Computed values

| Formula | Symmetry | System | Method | Remark | Result | lab value |
|---|---|---|---|---|---|---|
| Ti3Pd4Au | Pmma | - | r²SCAN | - | net spin moment 0.0 μB per atom | - |
| Ca11Si4O18S | I4/mmm | - | r²SCAN | - | energy above the ground-state hull 21 meV atom⁻¹; cohesion energy 6.06 eV atom⁻¹; calculated density 3.02 g/cm3 | Ca11Si4O18S (jasmundite, I-4m2): density 3.03 g/cm³ |
| Y3Mg7Ru | No. 194 | - | r²SCAN | - | ħω_max 40 meV | - |
| Gd3ScO6 | Cmc21 | - | r²SCAN | - | shear modulus G 61 GPa; elastic modulus 160 GPa | - |
| 1T-TiTe2 | - | - | r²SCAN | - | electrical resistivity due to phonon scattering at 300 K in the direction of highest conductivity, calculated with r²SCAN 62.54 μΩ·cm; resistivity ratio of the least conductive to the most conductive direction at the r2SCAN level 7.57; ρ_ph(77 K) from Ziman's formula with r2SCAN 15.24 μΩ·cm; r2SCAN phonon-limited TCR at 300 K 0.354 % per K; electron transport lifetime τ_tr at 300 K (Drude model, r2SCAN) 9.8 fs; intraband plasma energy at the r2SCAN level 2.38 eV | - |
| C14H24Si2 | No. 12 | - | HSE06+BSE | - | electron–hole binding energy of the lowest direct excitonic state 2.519 eV; refractive index at 589 nm including excitonic effects 1.745 | - |
| LaIr5/Ge(111) Schottky junction | - | - | r²SCAN | - | interfacial energy -0.82 J m-2 | - |
| Sr8PtAu | C2/m | - | r²SCAN | - | E_form -0.4 eV atom⁻¹ | - |
| Fr2PdBi2 | No. 63 | - | r2SCAN+rVV10 | - | mean Fr Bader volume 45.1 Å³; mean Pd Bader volume 24.9 Å³; mean Bi Bader volume 46.5 Å³ | - |
| Y2Ru2Ga | No. 71 | - | r²SCAN | - | average volume per atom 20 Å³/atom | - |
| FeScIn2O6 | No. 146 | temp. 600 K | r2SCAN+U | - | median mean free path of heat-carrying phonons 37 nm; median v_g (heat carriers) 3.4 km s⁻¹; median τ_ph (heat carriers) 8.7 ps | - |
| CsCmS2 | No. 166 | - | r2SCAN+rVV10 | - | DOS effective mass m_d* of the conduction band 0.91 m_0; effective DOS N_c (T = 300 K) 2.2e+19 cm^-3; ΔE to next CB (same spin) 0.34 eV; hole effective mass m_p* 1.1 m_0; m_dh* 2.1 m_0; effective density of states in the valence band at 300 K 7.4e+19 cm^-3 | - |
| Hg2CdZnS4 | No. 121 | - | r²SCAN | - | calculated density 6.11 g/cm3; E_compound − E_competing phases 25 meV atom⁻¹; cohesion energy 2.44 eV atom⁻¹ | - |
| PbI2 | No. 186 | - | r2SCAN+rVV10 | - | E(VB) − E(VB−1) 0.00 eV | - |
| eta-Cu2In | - | - | r²SCAN | - | bare intraband plasma frequency ħω_p 7.61 eV; lowest of the three principal unscreened plasma energies 6.76 eV; lowest plasmon energy ħω_pl 12.65 eV; plasmonic FOM (−Re ε/Im ε) at 633 nm 0.17; solar absorptance α_s (opaque) 29 %; luminous transmittance of a 10 nm thick film 14 % | - |
| Ni2AuAl | No. 123 | - | r²SCAN | - | mean net atomic charge of Ni from Bader analysis -0.77 e; mean net atomic charge of Au from Bader analysis -0.39 e; mean net atomic charge of Al from Bader analysis 1.94 e | - |
| Rb4CuZn3F12 | No. 139 | - | r²SCAN | - | energy above the ground-state hull 12 meV atom⁻¹; cohesion energy 3.79 eV atom⁻¹; calculated density 4.96 g/cm3 | - |
| Ba2GeO4 | No. 139 | - | RS-DDH | - | calculated direct band gap 5.231 eV | - |
| TiCoIrPt | Pmmm | - | r²SCAN | - | ratio of absorption cross-section to particle volume for a small sphere suspended in water at wavelengths of 400 to 700 nm 6.6 μm²/μm³; ratio of absorption cross-section to particle volume for a small sphere suspended in water at wavelengths of 700 to 1350 nm 3.4 μm²/μm³ | - |
| Zr3PdZn3 | No. 44 | - | r²SCAN | - | per-atom electron population of the occupied Zr(4d) states 3.3; occupied Zr 4d band center relative to the Fermi level -1.68 eV; per-atom electron population of the occupied Pd(4d) states 9.3; occupied Pd 4d band center relative to the Fermi level -3.56 eV; per-atom electron population of the occupied Zn(3d) states 9.9; occupied Zn 3d band center relative to the Fermi level -7.26 eV | - |
| Fe2NiAu | No. 123 | - | r²SCAN | - | imaginary part of the interband dielectric function at 0.5 eV 25; imaginary part of the interband dielectric function at 0.75 eV 24; imaginary part of the interband dielectric function at 1 eV 20; imaginary part of the interband dielectric function at 1.25 eV 20; imaginary part of the interband dielectric function at 1.5 eV 24; imaginary part of the interband dielectric function at 2 eV 19 | - |
| HfNbF6 | No. 225 | - | r²SCAN | doubtful: a missing or small moment may come from starting with too little spin, or none | min. optical phonon freq. at Γ (imag. as negative) 66.38 cm⁻¹ | - |
| C6H7K2NO9S | No. 2 | - | r2SCAN+rVV10 | - | absolute value of the nuclear quadrupole coupling constant of sulfur 11.4 MHz; frequency of the uppermost S NQR line 5.73 MHz | - |
| HfAt2O7 | No. 63 | - | r²SCAN | - | energy above the ground-state hull 23 meV atom⁻¹; calculated density 7.44 g/cm3; formation enthalpy with spin-orbit coupling -1.232 eV atom⁻¹ | - |